First-principles data

- triclinic AgZn₂WO₆ (P1, no. 1): r2SCAN meta-GGA DOS effective mass md* of the conduction band 12 m0, Nc at 300 K 1.1e+21 cm⁻³, energy distance to the next-lowest conduction band with the same spin orientation 2.00 eV, hole eff. mass 4.7 m0, valence band DOS mass 5.9 m0, effective density of states in the valence band at 300 K 3.6e+20 cm⁻³
- beryllonite (NaBePO4) (P21/c): revPBE+D3 ΔHf -2.40 eV per atom
- P63/mmc Mg(0001) on C2/c Ba2ZnO3(010): r2SCAN+rVV10 with HSE06 band edges (remark: this method failed a lab check: a barrier's change between two metals on one substrate) electron injection barrier 3.50 eV, hole injection barrier 0.970 eV
- cubic Ag₃PO₄: HSE06 hybrid DFT calculated electronic band gap 1.77 eV
- trirutile Cr₂TeO₆, ferromagnetic (100) planes stacked antiferromagnetically: MS2 (remark: doubtful: it includes the strain energy of another functional's geometry) energy relative to the FM-initialized state -30.16 meV per Cr atom
- tetragonal Mg₃As₂ (P4₂/nmc, no. 137): r2SCAN meta-GGA Mg–As nearest-neighbor distance 2.56 angstrom
- Rb2AgAu3I8 (C2/c): r2SCAN+rVV10 effective mass of electrons 0.81 m0
- triclinic C₈H₇Cl₂N₃S (P1̄, no. 2): r2SCAN+rVV10 elastic constant C24 -0.2 GPa, elastic constant C25 -3.5 GPa, elastic constant C26 -1.3 GPa, elastic constant C34 1.2 GPa, elastic constant C35 -6.4 GPa, elastic constant C36 0.2 GPa
- cubic Li₉NS₃ (Pm3̄m, no. 221), neutral antisite N on the S sublattice (N_S), relative to the pure elements, supercell of 52 atoms: r2SCAN meta-GGA formation enthalpy 4.96 eV
- monoclinic Pd₂AuTe₄ (C2/m, no. 12): r2SCAN+rVV10 modulus of rigidity (G) 17.4 GPa, E-modulus 48.4 GPa, Poisson's coefficient ν 0.39, D_calc 8.96 g/cc, B 71.5 GPa, universal anisotropy 0.37
- orthorhombic La₂NiPaS₅ (Cmc2₁, no. 36): r2SCAN meta-GGA calculated band gap in the presence of spin-orbit coupling 0.00 eV
- tetragonal FeNiAs (P4/nmm, no. 129): r2SCAN + SOC orbital contribution to the Ni magnetic moment with spins oriented along the c axis 0.001 μB, orbital moment of Ni for a-axis magnetisation 0.007 μB
- CaSnO2S (P4mm), at 300 K: r2SCAN meta-GGA wavenumber below which vibrational modes carry 50% of the heat current 76 cm^-1, wavenumber below which vibrational modes carry 90% of the heat current 236 cm^-1
- orthorhombic Ag₂GeSeS₂ (Cmc2₁, no. 36), conduction-band electrons: HSE06 + SOC peak thermoelectric power factor per relaxation time at 300 K 1.7 ×10¹⁰ W/(m K² s), peak thermoelectric power factor per relaxation time at 600 K 4.5 ×10¹⁰ W/(m K² s), peak thermoelectric power factor per relaxation time at 900 K 7.8 ×10¹⁰ W/(m K² s)
- BaMg2AgZn (I4mm): r2SCAN meta-GGA ΔHf -0.18 eV per atom
- triclinic PtS₂Cl₆ (P1̄, no. 2), 1 GPa: r2SCAN+rVV10 calculated electronic band gap 2.03 eV
- tetragonal Ti₃NbPd₂ (P4/mmm, no. 123): r2SCAN meta-GGA V/N 16.1 Å3/atom
- hexagonal LiSnN (P6₃mc, no. 186): HSE06+D3 calculated Eg (direct) 2.31 eV, calculated band gap in the presence of spin-orbit coupling 1.26 eV, D_calc 5.51 g/cc, energy relative to competing phases 110 meV/atom
- Al4SiC4 (Pnma): r2SCAN meta-GGA net spin moment 0.00 μB per atom
- hexagonal Cs₂Ni₃S₄ (P6₃/mmc, no. 194), substitutional O impurity at the S site (O_S), Wyckoff site 4e at 0, 0, 0.15, growth conditions giving the lowest defect formation energy: r2SCAN+rVV10 with HSE06 band edges formation energy at the VBM for charge state +1 0.68 eV, formation energy at the VBM for charge state 0 0.78 eV
- orthorhombic NaLi₃Si₆ (Pnma, no. 62): r2SCAN meta-GGA modulus of rigidity (G) 43.7 GPa, E-modulus 103 GPa, Poisson's coefficient ν 0.18, D_calc 2.02 g/cc, B 52.8 GPa, universal anisotropy 0.12
- wurtzite-stannite Ag₂ZnGeS₄: r2SCAN + SOC (remark: The undoped crystal's own electrons and holes change the coefficient by 10 μV/K or more up to 10¹⁸ per cm³ at 900 K, and the second set's often at heavier doping and lower temperature too. Those values hang on the gap, and on giving electrons and holes the same relaxation time. r2SCAN usually makes a gap too narrow. HSE06 gives these bands a gap of 1.89 eV) intrinsic a-axis conductivity normalised by the relaxation time τ at 900 K 0.0053 ×10¹⁸ per Ω m s, conductivity-to-relaxation-time ratio (undoped, b direction, 900 K) 0.0035 ×10¹⁸ per Ω m s, undoped electrical conductivity over relaxation time along the c axis at 900 K 0.0036 ×10¹⁸ per Ω m s
- monoclinic C₁₂H₁₄CoLiN₁₀O₂ (C2/c, no. 15): r2SCAN+rVV10 O–H nearest-neighbor distance 0.98 angstrom, N–H nearest-neighbor distance 1.02 angstrom, C–H nearest-neighbor distance 1.07 angstrom, C–N nearest-neighbor distance 1.16 angstrom, Co–C nearest-neighbor distance 1.87 angstrom, Li–O nearest-neighbor distance 1.95 angstrom
- trigonal SrLaIrO₆ (P3̄1c, no. 163): r2SCAN meta-GGA bare plasma frequency ωpl 0.96 eV, vF,rms 1.12 ×10⁵ m/s, electrical resistivity times electron MFP 62.8 ×10⁻¹⁶ Ω m², minimum unscreened plasma frequency 0.77 eV, maximum Drude plasma frequency 1.27 eV, resistivity × MFP along the best axis 37.3 ×10⁻¹⁶ Ω m²
- hexagonal GePBr (P6₃mc, no. 186), 2 GPa: r2SCAN+D3(BJ) V/N 21.9 Å3/atom
- triclinic C₈H₁₀Br₃Cu₂NO₂ (P1̄, no. 2): r2SCAN+rVV10 elastic constant C24 0.5 GPa, elastic constant C25 1.4 GPa, elastic constant C26 1.8 GPa, elastic constant C34 3.1 GPa, elastic constant C35 0.9 GPa, elastic constant C36 0.6 GPa
- monoclinic InGaAl₂N₃As (Cm, no. 8): DFT (PBEsol) (remark: doubtful) one-third of the trace of the high-frequency dielectric tensor 8.529, orientationally averaged refractive index in the long-wavelength limit 2.921
- monoclinic AgAlGe₂O₆ (C2/c, no. 15), antisite Ge on the Al sublattice (Ge_Al): r2SCAN with HSE06 band edges number of unpaired spins in charge state +1 0.00, number of unpaired spins in charge state 0 1, number of unpaired spins in charge state -1 0.00
- monoclinic Sb₃O₄Cl (P2/c, no. 13), evaluated at temperature T = 300 K: r2SCAN meta-GGA median phonon mean free path for heat conduction 6.5 nm, median group velocity of heat-carrying phonons 1.8 km s⁻¹, median lifetime of heat-carrying phonons 4.1 ps
- monoclinic Sr₂CuReN₄ (P2₁/m, no. 11): r2SCAN meta-GGA E_hull 0.0 meV/atom, E_coh 5.05 eV per atom, D_calc 6.51 g/cc, formation enthalpy with spin-orbit coupling -0.768 eV per atom
- cubic Ca₂RhAg (Fm3̄m, no. 225): r2SCAN meta-GGA (remark: metallic, and in good metals electrons carry most of the heat) bulk modulus divided by modulus of rigidity 2.50, longitudinal speed of sound 4.04 km s⁻¹, sound velocity vT (shear mode) 2.06 km s⁻¹, mean acoustic wave velocity 2.31 km s⁻¹, θD 246 K, κL,min 0.58 W/m-K
- NaYS₂(0001) [R3̄m] on a Bi₂Se₃(0001) [R3̄m] substrate: r2SCAN+rVV10 with HSE06 band edges band offset VBM(NaYS₂) − VBM(Bi₂Se₃) 0.49 eV